Compound & Symmetry & Theory & Result \\
\hline
CePtIn & P-62m & DFT-LDA & unit cell volume 191.8 Å³; number of formula units Z 3 \\
CoNiSi4 & R-3m & GGA-PBEsol & unit cell volume (hexagonal axes, Z = 3) 227.6 Å³ \\